DFT results

## Mg$_{7}$Zn$_{2}$Al$_{2}$ (C2/m)
DFT (r2SCAN) results
density of states at the Fermi level: 0.34 per eV per atom

## SrSc2Te4 (Pnma)
hybrid DFT (HSE06) results
calculated E$_{g}$: 1.08 eV

## Sr2RhSnO6 (P21/c, no. 14)
DFT (r2SCAN) results
electron band mass: 5.10 m₀

## CaMg$_{3}$Ni$_{2}$H$_{8}$ (P$\bar{1}$)
DFT (r2SCAN) results
energy above the convex hull of competing phases: 24 meV atom⁻¹

## KNa$_{2}$Au$_{3}$SbP (R3m)
DFT (PBEsol) results
lowest optical phonon frequency at Γ (imaginary shown as negative): 43.06 cm-1

## Ce$_{3}$Tb$_{5}$N$_{8}$ (R$\bar{3}$m)
DFT (r2SCAN) results
heat of formation: -1.84 eV per atom

## Mg2Au3Ag4 (C2/m), at 10 GPa
DFT (r2SCAN) results
DOS near E$_{F}$ (about ±0.2 eV): 0.220 states/eV per atom

## Zn$_{2}$OS (I$\bar{4}$2d)
DFT (r2SCAN) results
maximum phonon frequency: 508 cm-1
highest zone-centre LO frequency: 508 cm-1
average phonon wavenumber: 261 cm-1
Debye characteristic temperature from the first moment of the phonon spectrum: 500 K
maximum phonon gap: 74 cm-1
zero-point vibrational energy (ZPVE): 48.5 meV atom⁻¹

## RbSmO2 (R-3m), +0.75% uniaxial strain along [0001]
MACE-MPA-0 (machine-learned potential) results
energy relative to the unstrained structure: 0.351 meV atom⁻¹
uniaxial stress (+ tensile, − compressive): 0.803 GPa

## HfZrO$_{2}$S$_{2}$ (P4mm)
hybrid DFT (HSE06) results
calculated E$_{g}$: 1.76 eV

## K$_{4}$CaCe$_{3}$S$_{8}$ (R$\bar{3}$m)
r2SCAN+rVV10 results
density of states at the Fermi level: 0.88 per eV per atom

## KMgBi (P4/nmm), p-type conduction
HSE06 + SOC results
thermopower at 900 K for a doping level of 1e+18 cm⁻³: -35 uV/K
thermopower at 900 K for a doping level of 1e+19 cm⁻³: 333 uV/K
thermopower at 900 K for a doping level of 1e+20 cm⁻³: 185 uV/K
thermopower at 900 K for a doping level of 1e+21 cm⁻³: 83 uV/K